Calculated properties

DFT-r2SCAN predicts that CoInSb in F-43m, No. 216 has a wavelength (dip in reflectance) of 450 nm and a reflectance (dip in reflectance) of 38 %.
PBE0 predicts that the (H_i + V_O) complex in wurtzite BeO (remark: the atom fills the vacancy) has a transition level above valence band (+3/+1) of 1.94 eV and a transition level above valence band (+1/-1) of 7.46 eV.
DFT-r2SCAN predicts that CaAs2 in P21/m has a formation energy of -0.9 eV per atom.
DFT-PBEsol gives In5NSb4 in I-4 a lowest optical phonon at the zone centre (negative if imaginary) of 43.56 cm⁻¹.